Y3Rh2IrZn3 (P-62m)
functional: r²SCAN
absorption of a small sphere in water (400 to 700 nm): 15 μm²/μm³
absorption of a small sphere in water (700 to 1350 nm): 4.4 μm²/μm³

MgFeSn2 (Cmcm)
functional: r²SCAN
remark: metallic, and in good metals electrons carry most of the heat
bulk over shear modulus: 2.06
longitudinal sound speed: 3.98 km/s
transverse sound speed: 2.16 km/s
mean sound speed: 2.41 km/s
Debye temperature: 264 K
minimum lattice thermal conductivity: 0.63 W/(m K)

BaYPuO6 (P-31c, no. 163)
functional: HSE
calculated least direct gap: 3.27 eV

PdGa (P213, no. 198), (111) slab, top layer half a plane of Ga, then 3 Pd
functional: r²SCAN
work function: 4.65 eV

V9S8 (P1, no. 1), 300 K
functional: r²SCAN
cubic forces at classical thermal displacements percent of harmonic: 17
four phonon percent of heat carrying phonons scattering: 2
tunnelling percent of conductivity: 2

LaY3O6 (C2, no. 5), (001) slab, top layer Y, then O, from the bulk band edges
functional: r²SCAN
surface electron affinity: 0.32 eV

MgSc2Sn (P4/mmm)
functional: GGA-PBEsol
volume: 21.6 Å³/atom

C12H13N3O4S (P-1, no. 2)
functional: r2SCAN+rVV10
electrons per atom (filled shells, N 2p): 2.8
band centre from the valence band top (filled shells, N 2p): -6.54 eV
electrons per atom (filled shells, S 3p): 4.4
band centre from the valence band top (filled shells, S 3p): -1.22 eV

YPdPt2Ga2 (P-3m1, no. 164)
functional: r²SCAN
width of hyperbolic range: 0.00 eV
mean interband ε2 from 800 to 2500 nm: 38

RuP3 (P-1, no. 2), 600 K
functional: r²SCAN
median free path (heat carriers): 63 nm
median speed (heat carriers): 4.3 km/s
median lifetime (heat carriers): 13 ps

Al2Ge2O7 (C2/c, no. 15), n-type conduction
functional: r2SCAN + SOC
Seebeck coefficient at 600 K (doping 1e+18 per cm³): -468 μV/K
Seebeck coefficient at 600 K (doping 1e+19 per cm³): -273 μV/K
Seebeck coefficient at 600 K (doping 1e+20 per cm³): -106 μV/K

amorphous Sb33Ge7S50Se10
functional: r2SCAN+rVV10
remark: a learned potential made the glass; this method failed its lab check; its conductivities tend to be low
Allen-Feldman thermal conductivity (600 K): 0.188 W/(m K)